Calculated properties

compound, symmetry, method, remark, result
RhAuCd2H2, P4/mmm, r²SCAN, -, total spin moment 0.00 μB/formula unit
V4MoAl, P4/mmm, r²SCAN, -, total magnetic moment 0.00 μB per formula unit
Fe2Pt3Ni, P4/mmm, HSE, -, net magnetic moment 8.81 μB per formula unit
Cu22BeAl4, F-43m, r²SCAN, -, magnetic moment 0.00 μB per formula unit
CoFeO3, R3c, WC, -, magnetic moment per formula unit 0.00 μB
PuTe, Pm-3m, r²SCAN, -, total spin moment per formula unit 6.0 μB
MgPdF6, Pn-3, DFT-LDA, -, total spin moment 0.00 μB per formula unit
MnRh14Cu, P4/mmm, r²SCAN, -, magnetic moment per formula unit 1.46 μB
CuFeCr4Se4S4, F-43m, r²SCAN, -, magnetic moment per formula unit 7.0 μB
TaOBr3, P4_2/mnm, r2SCAN+rVV10, -, total magnetic moment per formula unit 0.00 μB
MnTaNb2S6, P-3m1, r2SCAN+rVV10, the magnetic order is undecided, magnetic moment 0.00 μB per formula unit
Ca4DyO5, R-3m, r²SCAN, 4f moments left out, magnetic moment 0.00 μB per formula unit
FePt2Ni, I-4m2, MS-B86bl, another spin order may be lower, net moment per formula unit 4.66 μB
MnTaMoIr, P4/nmm, GGA-PBEsol, another spin order may be lower, magnetic moment per formula unit 2.93 μB
LaBiO4, P2/c, HSE06+D3, -, magnetic moment 0.00 μB per formula unit
Fe2ZnGa, P4/mmm, r²SCAN, -, magnetic moment per formula unit 0.00 μB
CoCu, Pm-3m, PBEsol+SOC, another spin order may be lower, total spin moment 1.44 μB/formula unit
RbFeF4, Pmmn, r2SCAN+U, -, magnetic moment per formula unit 0.00 μB
VNbO4, Cmmm, GGA-PBEsol, other calculations of this phase find no net moment, net moment 1.79 μB/formula unit
BiScS3, R3c, r²SCAN, -, total magnetic moment per formula unit 0.00 μB
EuAl2GaSi, I4mm, GGA-PBEsol, another spin order may be lower, magnetic moment per formula unit 6.86 μB
CaMnFeSi2, I-4m2, BLYP, other calculations of this phase find no net moment, net magnetic moment 3.34 μB per formula unit
Li4Au3F12, Im-3, r²SCAN, -, magnetic moment 1.00 μB/formula unit
Ac2O(CN2)2, C2/c, GGA-PBE, -, magnetic moment 0.00 μB per formula unit
Ca2Y6SbSe7, R-3m, r²SCAN, -, total spin moment per formula unit 0.00 μB
Zr2FeZn, P4/mmm, AM05, -, magnetic moment per formula unit 0.42 μB
SrAu2Zn3, P6/mmm, GGA-PBEsol, -, total magnetic moment per formula unit 0.00 μB
Fe3RuZn2Ge2, I4mm, GGA-PBEsol, another spin order may be lower, net magnetic moment 2.82 μB per formula unit
SrCu2O3, Pmmm, rev-vdW-DF2, -, total spin moment 0.00 μB/formula unit
Fe14Cu3Al10Si, Pmm2, r²SCAN, -, total magnetization per formula unit 0.00 Bohr magnetons
NaNi(SO4)2, P-3, r2SCAN+U, -, net moment 0.00 μB/formula unit
Ti4GeC3 MAX phase, -, r²SCAN, -, magnetic moment 0.00 μB/formula unit